| Crystal | Space group | Functional | Result |
|---|---|---|---|
| Si₅Ge₃Sn₂ | R3m, rhombohedral | r2SCAN meta-GGA | unit cell volume (hexagonal axes) 709.4 Å³; number of formula units Z 3 |
| Y₂PdO₄ (yttrium palladium oxide) | I4/mmm, tetragonal | DFT (PBEsol) | volume of the unit cell 177.4 Å³; number of atoms in the cell 14 |
| ZnSnN₂ (zinc tin nitride) | P-6m2, hexagonal | PBE+D3(BJ) | cell volume (4 atoms) 59.41 Å³ |
| Sr₃Ag₂Ge₂Te | P6₃/mmc, hexagonal | r2SCAN meta-GGA | volume of the conventional unit cell 443.4 Å³; number of atoms in the cell 16 |
| Rb2TaCl3F | Immm | DFT (PBEsol) | cell volume V 337.8 Å³; number of atoms in the cell 14 |
| InSb | P-6m2 | MACE-MPA-0 (machine-learned potential) | unit cell volume 55.21 Å³; number of formula units Z 1; volume per atom 27.60 Å³ |
| trigonal tellurium | - | r2SCAN+D3(BJ) | unit cell volume (3 atoms) 102.6 Å³ |
| LiZrNO | P-6m2, hexagonal | DFT-LDA | volume of the unit cell 46.79 Å³; number of formula units Z 1 |
| Hg₂SnSe₄ (mercury tin selenide) | Pmn2₁, orthorhombic | r2SCAN+rVV10 | cell volume (Z = 2) 400.0 Å³ |
| K₂MgCoH₆ (potassium magnesium cobalt hydride) | P-3m1, trigonal | DFT (PBEsol) | unit cell volume 137.1 Å³; number of formula units Z 1 |
| Hg₈Se₅Te₃ | P3m1, trigonal | r2SCAN meta-GGA | cell volume V 508.3 Å³; number of atoms in the cell 16 |
| intermetallic CoNi₃In₁₂ | Amm2, orthorhombic | PET-OMat-S (machine-learned potential) | unit cell volume 690.5 Å³; number of atoms in the cell 32 |